1. orthorhombic HfAuZn2 intermetallic [Cmcm]: r2SCAN Hf-5d N(EF) per eV per Hf atom 1.51, Au-5d N(EF) per eV per Au atom 0.11, Zn-3d N(EF) per eV per Zn atom 0.018
2. CsK3Au2Bi2 [Pm]: r2SCAN mean interatomic distance between cesium and its 2 nearest neighbouring atoms 3.676 Å, mean interatomic distance between potassium and its 2 nearest neighbouring atoms 3.524 Å
3. γ-LiO5V2: r2SCAN+U me* (DOS) 13 m0, effective density of states for electrons at T = 300 K 1.2e+21 cm^-3, separation between the lowest conduction band and the next one of the same spin 0.00 eV, hole mass 47 m0, hole DOS mass mdh 27 m0, valence band effective density of states Nv at 300 K 3.5e+21 cm^-3
4. tetragonal titanium rhodium phosphide TiRh5P [P4/mmm]: r2SCAN C11 375 GPa, C12 191 GPa, C13 180 GPa, C33 378 GPa, C44 115 GPa, C66 180 GPa
5. monoclinic CdCu2Se3SiTe (1 1 0) surface [Cm], outermost layer a half layer of Te, subsurface Cd, from the bulk band edges: HSE06 surface ionization energy 5.0 eV
6. tetragonal nickel zinc aluminum boride Ni5Zn2AlB2 [P4/mbm]: r2SCAN interband ε2 at 0.5 eV 75, interband ε2 at 0.75 eV 55, interband ε2 at 1 eV 46, interband ε2 at 1.25 eV 32, interband ε2 at 1.5 eV 19, interband ε2 at 2 eV 12
7. monoclinic AgAuSe3Te [P2_1/m], positive charge carriers (holes): r2SCAN + SOC (remark: The undoped crystal's own electrons and holes change the coefficient by 10 μV/K or more up to 10¹⁹ per cm³ at 300 K, up to 10²⁰ at 600 K and up to 10²⁰ at 900 K, and the second set's often at heavier doping and lower temperature too. Those values hang on the overlap, and on giving electrons and holes the same relaxation time. r2SCAN can close a real gap. HSE06 gives these bands a gap of 0.28 eV) maximum power factor divided by relaxation time at 300 K 4.4 ×10¹⁰ W/(m K² s), maximum power factor divided by relaxation time at 600 K 14 ×10¹⁰ W/(m K² s), maximum power factor divided by relaxation time at 900 K 26 ×10¹⁰ W/(m K² s)
8. FrY5Te8 [C2/m]: r2SCAN+rVV10 minimum yttrium–tellurium bond distance d_min 3.00 Å, minimum francium–tellurium bond distance d_min 4.08 Å
9. monoclinic lithium gallium molybdenum oxide Li2GaMoO4 [P2/c]: r2SCAN+U volume per atom 9 Å³/atom
10. Be13Si3B6C2 [P1]: r2SCAN density ρ 2.47 g cm⁻³, formation energy with respect to competing phases 62 meV atom⁻¹, cohesive energy (E_coh) 4.88 eV per atom
11. monoclinic Li4O5Zr [C2/m], start: r²SCAN: derived from DFT (r2SCAN) r²SCAN bandgap before the G₀W₀ correction 3.32 eV
12. cubic cobalt tin boride Co21Sn2B6 [Fm-3m], double counting: fixed, bands: pbesol, kelvin: 600: PBEsol+DMFT at 600 K with a fixed double counting relative DMFT spectral weight of the magnetic ions at the poorer gap edge (taken as 0 for no gap or a gap set by a wide band) 0.00 %
13. monoclinic indium gallium telluride InGa2Te3 [C2/m], 2D slab, thickness 1 layer: PET-OMAD-S+D3(BJ) (machine-learned potential) cleavage energy Ecl 0.5 J m-2
14. monoclinic As2Ba6OP [P2_1/c]: r2SCAN+rVV10 Ba-5d N(EF) per eV per Ba atom 0.38, As-4s N(EF) per eV per As atom 0.014, As-4p N(EF) per eV per As atom 0.11, P-3p N(EF) per eV per P atom 0.082, O-2p N(EF) per eV per O atom 0.027
15. orthorhombic Sc5Bi3 intermetallic [Pnma]: r2SCAN Bader partial charge averaged over Sc sites 1.22 e, Bader partial charge averaged over Bi sites -1.95 e
16. cubic FeGa intermetallic [Pm-3m]: RPA@PBEsol (remark: doubtful: it includes the strain energy of another functional's geometry) heat of formation -0.1 eV per atom
17. cubic strontium zirconium ruthenium oxide Sr2ZrRuO6 [Fm-3m]: r2SCAN volume per atom 13 Å³/atom
18. monoclinic scandium selenide Sc5Se7 [C2/m]: r2SCAN with the coupling to phonons electronic specific heat coefficient γ calculated with r2SCAN 6.40 mJ/(mol K²)
19. monoclinic sodium cerium plutonium selenide Na3CePu2Se6 [C2/m]: r2SCAN+rVV10 shifted to the HSE06 gap refractive index n (λ → ∞) 2.24, optical permittivity ε_opt 5.04, index of refraction n for 589 nm light 2.35, long-wavelength birefringence 0.179, birefringence at a wavelength of 589 nm 0.237, direct absorption onset at α = 1 μm⁻¹ 2.43 eV
20. orthorhombic BaCuSn2 intermetallic [Cmcm]: PBEsol + SOC (1/ρ)(dρ/dT) at 300 K 0.34 % per K, 77 K resistivity 8.2 μΩ·cm, electrical resistivity ρ at 300 K of a 8 nm wire oriented along the most favourable of the three axes 47 μΩ·cm, 300 K current-weighted mean free path of conduction electrons 6.4 nm, transport relaxation time τtr (Drude model, 300 K) 8.8 fs, κe (Wiedemann–Franz, 300 K) 20 W m⁻¹ K⁻¹
21. Ag2CuVTe4 [P-42m]: r2SCAN+rVV10 ∂Eg/∂p -12.0 meV/GPa, calculated change in band gap per unit volumetric strain 0.31 eV, B 26.0 GPa
22. tetragonal IrZn2 intermetallic [P4/mmm]: r2SCAN plasma frequency 6.57 eV, r.m.s. Fermi speed 9.53 ×10⁵ m/s, product of resistivity and mean free path 11.2 ×10⁻¹⁶ Ω m², ħω_p,min 5.22 eV, plasma frequency along the direction where it is highest 7.15 eV, product of bulk resistivity and mean free path (ρ0λ) along the optimal axis 9.68 ×10⁻¹⁶ Ω m²
23. tetragonal YSc3Ag4 intermetallic [P4/mmm]: r2SCAN+rVV10 density of states N(E) averaged over approximately EF ± 0.2 eV 0.673 states/eV per atom
24. rhombohedral hafnium zirconium nitride Hf3Zr4N7 [R3], nitrogen-site selenium (SeN) (site 2 of 3), substituted fraction x = 1/14: r2SCAN (remark: doubtful) substitutional energy 4.4 eV
25. monoclinic As4Hf2NiPd3Zr [Pm], positive charge carriers (holes): HSE06 + SOC S at carrier concentration 1e+18 cm⁻³ and T = 300 K -8 μV K⁻¹, S at carrier concentration 1e+19 cm⁻³ and T = 300 K -7 μV K⁻¹, S at carrier concentration 1e+20 cm⁻³ and T = 300 K -3 μV K⁻¹, S at carrier concentration 1e+21 cm⁻³ and T = 300 K 26 μV K⁻¹
26. triclinic potassium silver zirconium fluoride KAg2ZrF8 [P-1]: r2SCAN formation energy relative to the convex hull 83 meV atom⁻¹, cohesive energy (E_coh) 4.30 eV per atom, density ρ 4.32 g cm⁻³
27. monoclinic yttrium zinc germanide Y3Zn2Ge4 [C2/m]: r2SCAN C44 42.2 GPa, C55 35.1 GPa, C66 65.0 GPa, C15 2.5 GPa, C25 -2.8 GPa, C35 -0.5 GPa
28. tetragonal niobium iron silicide Nb4FeSi (0 0 1) surface [P4/mcc], outermost layer FeSi, subsurface 4 Nb and, on the other side, outermost layer 4 Nb, subsurface FeSi: r2SCAN average surface energy of the two slab faces 2.55 J m-2, tensile surface stress averaged over both faces and all in-plane directions 2.2 N/m
29. orthorhombic AsF6HI3OP [Pnma]: r2SCAN+rVV10 density ρ 3.90 g cm⁻³, formation energy with respect to competing phases 219 meV atom⁻¹, cohesive energy (E_coh) 3.23 eV per atom
30. monoclinic Al2Ba2Ga2SSe7 [Cm]: LDA (remark: doubtful) reciprocal of the direction-averaged inverse hole effective mass 0.605 m0
31. InSb (indium monoantimonide): r2SCAN width of the photon-energy range with indefinite permittivity 0.00 eV, C*ab 5, lightness L* 70.3, a* 2, b* (yellowness/blueness) 5, total solar absorptance of a smooth, flat surface 59 %
32. cubic Fe2VSn intermetallic [Fm-3m]: r2SCAN vibrational contribution to the free energy at 50 K 35 meV atom⁻¹, vibrational contribution to the free energy at 100 K 33 meV atom⁻¹, vibrational contribution to the free energy at 200 K 18 meV atom⁻¹, vibrational contribution to the free energy at 298 K -8 meV atom⁻¹, vibrational contribution to the free energy at 600 K -128 meV atom⁻¹, vibrational contribution to the free energy at 1000 K -347 meV atom⁻¹